DFT results

According to r²SCAN, monoclinic AgGeTaO5 [C2/c] has an atomic volume of 13 Å3/atom.

According to r²SCAN, orthorhombic YNiGe3 [Cmmm] has an rms vibrational amplitude of yttrium along a single axis at T = 298 K of 0.076 Å, an rms vibrational amplitude of nickel along a single axis at T = 298 K of 0.076 Å and an rms vibrational amplitude of germanium along a single axis at T = 298 K of 0.086 Å.